DFT results

According to r²SCAN, Sb in place of Si at the interface of Er3Si5(11-21) on Si(001) (1.69×10¹⁴ per cm²) (remark: a nearly equal site gives another shift; a lone dopant may differ; an idealized interface; this method failed its lab check) has an n-type SBH modulation by the interfacial dopant, relative to the undoped contact of -0.37 eV.
At the r²SCAN level, In₂TiO₅ (Pnma, No. 62) (non-spin-polarized) shows a density of 6.23 g/cm³ and a cohesive energy of 5.36 eV per atom. When In2TiO5 (Pnma) is measured, the density is 6280 kg/m³.
According to r²SCAN, Y₃Pd₂Sn₄ (C2/m, No. 12) has a free-carrier plasma energy without interband screening of 3.16 eV, a minimum Drude plasma frequency over polarization directions of 2.69 eV, a lowest-energy plasmon of 13.26 eV, a fraction of incident sunlight absorbed by an opaque specimen of 49 %, a T_vis of a 10 nm film of 27 % and an energy width ΔE of the hyperbolic window of 0.00 eV.
At the HSE06 level, holes in Tb2O2S (P-3m1) shows a (S²σ/τ)_max at T = 300 K of 16 ×10¹⁰ W/(m K² s), a (S²σ/τ)_max at T = 600 K of 33 ×10¹⁰ W/(m K² s) and a (S²σ/τ)_max at T = 900 K of 47 ×10¹⁰ W/(m K² s).
According to r2SCAN with HSE06 band edges, the In vacancy in ordered In₀.₂₅Al₀.₇₅P (P4̄3m, No. 215) (at the defect's most favorable μ limit) (remark: further charges may be stable) has an E_form at the VBM (q = -3) of 8.01 eV.
At the r2SCAN+rVV10 level, C₁₀H₂₄CuN₄O₁₄ (P1̄, No. 2) shows a net spin moment of 0.02 μ_B/atom.
According to r2SCAN shifted to the HSE06 gap, InHfNbO6 (P-31c) has a RI at 589 nm (polarization ⊥ c) of 2.23 and a refractive index at 589 nm for light polarized along c of 2.08.
At the r2SCAN+rVV10 and r2SCAN level, As₂Se₃ (P3̄m1, No. 164) shows a wavenumber of the most intense infrared band of 45 cm^-1, an integrated intensity of the strongest infrared absorption band of 5594 km/mol, a combined IR intensity of all vibrational modes of 5771 km/mol and a highest polar LO phonon frequency of 240 cm^-1.
According to AM05, InN (F4̄3m, No. 216) has a theoretical band-gap energy of 0.00 eV. In experiments on it, the band gap is 0.61 eV (zincblende, direct).
According to r2SCAN + spin-orbit coupling, electrons in Ba2InTaO6 (Fm-3m) has a thermopower at 300 K for a doping level of 1e+18 cm⁻³ of -781 μV/K, a thermopower at 300 K for a doping level of 1e+19 cm⁻³ of -582 μV/K, a thermopower at 300 K for a doping level of 1e+20 cm⁻³ of -385 μV/K and a thermopower at 300 K for a doping level of 1e+21 cm⁻³ of -192 μV/K.
According to PBEsol, Be₂As₂O₇ (P1̄, No. 2) has a V/N of 8.8 Å³/atom.
According to PBEsol, beta-BaHfP₂O₈ has a formation enthalpy of -2.92 eV per atom.
According to r²SCAN, Si₁₆.₂La₁₃.₅Al₈.₉O₅₂.₉N₈.₆ glass (remark: a learned potential made the glass) has an E_form of -2.981 eV per atom.
At the r²SCAN level, GdCuS₂ (P2₁/c, No. 14) shows an rms atomic displacement of gadolinium per Cartesian direction at 298 K of 0.083 angstrom, an rms atomic displacement of copper per Cartesian direction at 298 K of 0.117 angstrom and an rms atomic displacement of sulfur per Cartesian direction at 298 K of 0.084 angstrom.
At the r²SCAN level, ScRu₆As₄ (P6̄m2, No. 187) shows an elastic constant C11 of 360 GPa, an elastic constant C12 of 152 GPa, an elastic constant C13 of 168 GPa, an elastic constant C33 of 307 GPa and an elastic constant C44 of 98.8 GPa.
At the r²SCAN level, C on N's site next to C on N's site in wurtzite AlN (P63mc) shows a metastable (+2/+1) defect level above the top of the valence band of 0.93 eV and a metastable (+1/0) defect level above the top of the valence band of 0.66 eV.
According to r2SCAN+rVV10, rhombohedral LaAlO₃(101̄4) covered by tetragonal CdZnTe₂(100) [zincblende (110)] has a work of separation W_sep of 0.65 J/m², a shortest film–substrate distance of 1.97 angstrom and an interfacial dipole energy of 0.69 eV.
At the r2SCAN+rVV10 with HSE06 band edges level, the H interstitial in Rb₂Pt₃S₄ (Fmmm, No. 69) shows an E_ZPL (hole capture, initial charge 0) of 1.50 eV, a reorganization energy for hole capture by the q = 0 defect of 0.36 eV, a mean energy of the phonons coupled to hole capture by a centre of charge 0 of 48 meV, a lower-bound Huang-Rhys factor for capture of a hole by the defect with charge 0 of 7.4, a crossing-point barrier for nonradiative multiphonon hole capture by the center in charge state 0 of 0.92 eV and a peak emission energy Eem for hole capture at charge 0 (if radiative) of 1.15 eV.
According to r²SCAN, the crystalline Ir₃Zr/a-ZrO₂ interface, interfacial oxygen 4.5 nm⁻² (remark: a learned potential made the glass; this method failed its lab check) has a Φm,eff of 4.553 eV.
At the r²SCAN level, VRh₂Pd (P4/mmm, No. 123) shows a V/N of 13.8 Å³/atom.
At the r²SCAN level, ZrO₂ (Pnma, No. 62) shows a conduction-band density-of-states effective mass of 4.3 m_0, an effective conduction band density of states (300 K) of 2.3e+20 cm⁻³, an energy separation to the next conduction band of 0.00 eV, a hole effective mass of 2.8 m_0, a hole DOS mass mdh of 4.8 m_0 and a hole effective density of states (Nv) at 300 K of 2.7e+20 cm⁻³.
At the r2SCAN+rVV10 level, the (111) surface of MoCr2 (Fd-3m) (no spin) shows a γ_surf of 3.88 J/m².
According to r2SCAN+D3(BJ), the neutral F interstitial in TaSn₂Pt₂Se₁₀ (P3̄m1, No. 164) (cell size N_atoms = 45) has a mean density of states in a window of roughly ±0.4 eV centred on EF of 0.143 states/eV per atom.
According to r2SCAN+rVV10 with HSE06 band edges, Li on Sr's site in SrSn3S4 (Pm) (in the growth that favours it most) has an E_form at the VBM (q = 0) of 0.50 eV and an E_form at the VBM (q = -1) of 0.50 eV.
At the HSE06 level, C₁₅H₁₄O₂ (P1̄, No. 2) shows a theoretical band-gap energy of 3.26 eV.
According to HSE06, Cs₂GeCl₆ (Fm3̄m, No. 225) has a theoretical Eg^dir of 3.46 eV and a theoretical band gap in the presence of spin-orbit coupling of 3.44 eV.
At the r2SCAN+rVV10 level, Rb₃Ag₂Cl₅ (Immm, No. 71) shows an electron band mass of 0.50 m_0.
At the r2SCAN+U level, Rb₄CoSi₂O₇ (P1̄, No. 2) shows a saturation magnetization of 0.13 T.
At the r²SCAN level, the (100) surface of marcasite FeS2 (Pnnm) (ending in S over Fe) shows a Δz of surface S (positive away from the slab center) of -0.04 angstrom.
According to PET-MAD-S 1.6 (machine-learned potential), MgB2GeO6 (R-3) (at 2 GPa) has a V/N of 8.6 Å³/atom.
According to r²SCAN, ZrTi₂N₄ (Cmcm, No. 63) has a bulk elastic modulus of 260 GPa.
At the r²SCAN level, Sr₂LaNbN₄ (Pmn2₁, No. 31) (remark: without LO-TO splitting) shows a maximum zone-center phonon frequency (no LO-TO splitting) of 766 cm^-1.